Computed values

Formula & Space group & System & Functional & Remark & Result \\
\hline
ZnV₂O₄ & P1 & - & r²SCAN+U & - & electron density of states mass 5.4 m_e; effective density of conduction states at 300 K 3.1e+20 per cm³; distance to the next conduction band of its spin 0.07 eV; distance to the conduction bottom of the other spin 0.07 eV; hole mass 12 m_e; hole density of states mass 5.1 m_e \\
Sc₄Pd₂AuZn (0001) surface & R-3m & Sc termination above Pd & r2SCAN & - & work function 2.76 eV \\
orthorhombic LaFeO₃ (1 0 0) surface & - & 2 O termination above La, from the bulk band edges & r²SCAN+U & - & surface ionization energy 5.88 eV \\
MgSiO3 & Pbca & - & r²SCAN shifted to the HSE06 gap & - & onset of direct absorption at 1 per μm 7.19 eV; calculated onset above band gap 0.42 eV; onset of direct absorption at 10 per μm 8.21 eV; direct absorption at 589 nm 0.00 per μm; efficiency of an ideal solar cell 0.5 μm thick by direct absorption 0.0 % \\
SrNiSn3 & I4mm & - & PBEsol+SOC & - & phonon energy below which half of the resistivity at 77 K lies 10 meV \\
ZnP₂S₆ & C2/c & substitutional lithium on the zinc site (Li_Zn) & DD-RSH-CAM & further charges may be stable & transition level above valence band (0/-1) 0.66 eV; transition level below conduction band (0/-1) 2.94 eV \\
laurite (RuS₂) & - & (1 1 0) surface plane, S termination above Ru₂S₂, from the bulk band edges & r2SCAN & - & surface ionization energy 5.65 eV \\
B₄PAs₂Sb & Pmm2 & - & DD-RSH-CAM & - & calculated widest gap near the Fermi level 1.180 eV; calculated gap between filled and empty levels 1.180 eV \\
MgAg₃Au₂ & Cmmm & - & r2SCAN & - & unscreened plasma energy of free electrons 7.70 eV; least unscreened plasma energy over polarisations 7.47 eV; plasmonic quality −ε1/ε2 at 633 nm 3.3; sunlight absorbed by an opaque piece 15 %; daylight through a 10 nm film 46 %; width of hyperbolic range 0.00 eV \\
Mg₂MnVO₆ & P1 & - & r²SCAN+U & - & site moments (Mn) 3.21 μB; site moments (V) 0.20 μB \\
YAg(110) on a NbAs(001) substrate & - & - & r²SCAN+rVV10 & - & shortest distance across 2.79 Å \\
Mo2C on Ga2AsSb(001) & - & - & r²SCAN with HSE06 band edges & this method failed a lab check: a barrier's change between two contacts on one III–V crystal; this method failed a lab check: a barrier's change between two nitrides or other such compounds on Si or Ge & electron barrier 0.18 eV; hole barrier 0.24 eV \\
Sc₃Ni₁₁Ge₄ & P6₃/mmc & - & r2SCAN & - & electrons per atom (filled shells, Ge 4p) 3.3; band centre from the Fermi level (filled shells, Ge 4p) -4.18 eV \\
ScHfIrGa & P4mm & - & r2SCAN & - & field gradient Vzz (Sc) -0.72 ×10²¹ V/m²; field gradient's asymmetry (Sc) 0.00; quadrupole coupling size (Sc) 3.82 MHz; highest NQR line (Sc) 0.818 MHz; field gradient's asymmetry (Hf) 0.00 \\
LiNpCl₅ & C2/c & - & r²SCAN+U & - & volume 30.8 Å³ per atom \\
Ti₂Mn₂Ir₂GaGe & P-4m2 & - & r2SCAN & - & net magnetic moment 0.00 μB per atom \\